| compound | space group | case | functional | remark | result |
|---|---|---|---|---|---|
| GaCu₆Pd₁₂ | R3̄, rhombohedral | - | r2SCAN | - | average QTAIM atomic volume of Pd 15.3 Å3; average QTAIM atomic volume of Cu 11.4 Å3; average QTAIM atomic volume of Ga 11.5 Å3 |
| Au₃La₂Ge | Fmmm, orthorhombic | - | r2SCAN | - | reflectance trough wavelength 390 nm; reflectance at the dip minimum 33 % |
| NiMoF6 | R-3 | +2.4% uniaxial strain along [0001], other dimensions held | M06-SX | - | magnetic moment 0.00 μB per atom |
| AuSnTe4 | P2/m | - | r²SCAN+rVV10 | - | calculated SOC-corrected band gap 0.00 eV |
| PdF₃ | P321, trigonal | - | r2SCAN | - | average QTAIM atomic volume of Pd 12.6 Å3; average QTAIM atomic volume of F 14.4 Å3 |
| 4H-SiC | - | B–vacancy complex (BC–VSi) | HSE06 | B_C–v_Si(-1) can rearrange into a lower defect; B_C–v_Si can rearrange into a lower defect; v_Si can rearrange into a lower defect | pair binding energy for (B_C-V_Si)⁻ formed from B_C⁻ + V_Si⁰ (energy cost of separating the pair) 1.44 eV |
| CaMnC₂O₆ | R3̄, rhombohedral | (0001) surface plane, outermost layer a half layer of Ca, subsurface CO₃ | r²SCAN+U | - | change in distance of the outermost Ca atoms from the slab midplane on relaxation -0.33 Å |
| body-centered cubic W (100) on a SrSi₆N₈ (100) substrate, lattice match 3 | - | - | r²SCAN+rVV10 | this method failed a lab check: work of separation | ideal work of separation 3.68 J m⁻² |